{"formula": "Rh3 Ti2 Y1", "sg": "P4/mmm, tetragonal", "xc": "GGA-PBEsol", "remark": "doubtful: two programs disagree under PBEsol", "Drude plasma energy (along c) [eV]": 2.175}
{"formula": "RhB", "sg": "P-6m2", "xc": "GGA-PBEsol", "remark": "doubtful", "Drude plasma energy (along c) [eV]": 2.703}